DFT results

β-TeO3(01-12) covered by trigonal SiO2(10-10) by r²SCAN+rVV10 with HSE06 band edges => VBO (SiO2 relative to TeO3) 0.122 eV, CBO (SiO2 relative to TeO3) 4.84 eV
cubic SrTiO3(110) covered by rhombohedral PrAlO3(10-14) by r²SCAN+rVV10 with HSE06 band edges (remark: 4f levels left out) => VBO (PrAlO3 relative to SrTiO3) -0.191 eV, CBO (PrAlO3 relative to SrTiO3) 1.92 eV
cubic RuGe(110) covered by cubic InSb(110) by r²SCAN+rVV10 with HSE06 band edges => VBO (InSb relative to RuGe) -0.178 eV, CBO (InSb relative to RuGe) -0.639 eV
cubic SrTiO3(110) covered by C-type Gd2O3(110) by r²SCAN+rVV10 with HSE06 band edges (remark: 4f levels left out) => VBO (Gd2O3 relative to SrTiO3) 0.760 eV, CBO (Gd2O3 relative to SrTiO3) 2.82 eV